In experiments on Pd (Fm-3m), the heat capacity is 26.3 J/(mol K) (273 to 373 K, mean over range). r2SCAN meta-GGA gives fcc palladium (Pd) an isochoric heat capacity (50 K) of 8.5 J/(mol K), an isochoric heat capacity (100 K) of 17.8 J/(mol K), an isochoric heat capacity (200 K) of 22.8 J/(mol K), an isochoric heat capacity (298 K) of 23.9 J/(mol K), an isochoric heat capacity (600 K) of 24.7 J/(mol K) and an isochoric heat capacity (1000 K) of 24.9 J/(mol K).

r2SCAN+U gives CrGaO6W in No. 102 an isochoric heat capacity (50 K) of 16.2 J/(mol K), an isochoric heat capacity (100 K) of 54.0 J/(mol K), an isochoric heat capacity (200 K) of 123.3 J/(mol K), an isochoric heat capacity (298 K) of 162.9 J/(mol K), an isochoric heat capacity (600 K) of 204.3 J/(mol K) and an isochoric heat capacity (1000 K) of 216.9 J/(mol K).

r2SCAN+rVV10 predicts that olivine-type lithium zinc iodide (Li2ZnI4) has an isochoric heat capacity (50 K) of 87.5 J/(mol K), an isochoric heat capacity (100 K) of 134.4 J/(mol K), an isochoric heat capacity (200 K) of 161.7 J/(mol K), an isochoric heat capacity (298 K) of 168.7 J/(mol K), an isochoric heat capacity (600 K) of 172.9 J/(mol K) and an isochoric heat capacity (1000 K) of 174.3 J/(mol K).

r2SCAN meta-GGA gives CaLiSb in No. 62 an isochoric heat capacity (50 K) of 21.6 J/(mol K), an isochoric heat capacity (100 K) of 44.1 J/(mol K), an isochoric heat capacity (200 K) of 62.7 J/(mol K), an isochoric heat capacity (298 K) of 68.7 J/(mol K), an isochoric heat capacity (600 K) of 73.2 J/(mol K) and an isochoric heat capacity (1000 K) of 74.1 J/(mol K).